Task: estimate the PET-OMAD-S+D3(BJ) (machine-learned potential) result for Li5TaO5 (space group C2/m, monoclinic).
Answer: unit cell volume 205.5 Å³, number of formula units Z 2 and volume per atom 9.340 Å³

Task: estimate the GGA-PBEsol result for CdHg7S5Se3 (space group P3m1).
Answer: cell volume V (16 atoms) 427.2 Å³ and volume per atom 26.70 Å³